DFT results

Q: What does r2SCAN give for hexagonal Ti4InC2As (P-6m2, No. 187)?
A: The CIELAB lightness L* is 75, the a* (CIELAB colour) is 1, the b* is 4 and the metric chroma C*_ab is 4.

Q: What does r2SCAN+rVV10 give for triclinic C5H11NO5S (P-1, No. 2)?
A: The rate of change of the band gap with pressure is 12.8 meV/GPa, the theoretical hydrostatic deformation potential of the gap (dE_g/dlnV) is -0.19 eV, the theoretical direct band gap deformation potential ∂E_g,dir/∂ln V is -0.89 eV and the bulk modulus under hydrostatic loading is 15.0 GPa.

Q: What does PET-OMat-S (machine-learned potential) give for trigonal InSnO3 (indium tin oxide) (P-31m, No. 162) (biaxially strained by -2.4% in the (0001) plane)?
A: The elastic strain energy is 10.24 meV atom⁻¹ and the mean biaxial stress (tension positive) is -3.991 GPa.

Task: estimate the r2SCAN result for the (112) face of orthorhombic intermetallic HoNiGa4 (Cmcm, No. 63) (without spin polarization).
Answer: E_vac − E_F 4.25 eV

Task: estimate the r2SCAN result for a neutral Al vacancy in Nb2Al (P42/mnm) (site 2a at 0 0 0, Al-rich).
Answer: unrelaxed formation energy E_f 3.72 eV and ΔM_tot 0.0 μB

Q: What does r2SCAN give for Hf2Ni3Sn2 (R3m)?
A: The electron occupation of the 5p subshell per tin atom is 3.2 and the Sn 5p-band center vs. E_F (occupied states) is -3.70 eV.

Q: What does r2SCAN give for Ag2HgSiSe3Te (Cm) (+1.5% biaxial strain in the (001) plane)?
A: The lowest Γ-point phonon frequency excluding acoustic modes (imaginary reported as negative) is 10.36 cm⁻¹.

Q: What does HSE06 give for Te substituting for Se in Cu2InSeS2 (Cc) (1 in 6)?
A: The density of electronic states g(E) within roughly 0.4 eV on either side of the Fermi level is 0.366 states/eV per atom.